Computed values

1. radium iron oxide Ra₃Fe₂O₈ (space group No. 166): r2SCAN + spin-orbit coupling orbital magnetic moment of iron with spins along c -0.012 μB, Fe orbital moment for magnetization along the a axis -0.022 μB
2. manganese indium fluoride MnInF₆ (space group No. 2): r2SCAN + spin-orbit coupling orbital moment of Mn with magnetisation in the [1 −0.72 −0.47] direction -0.030 μB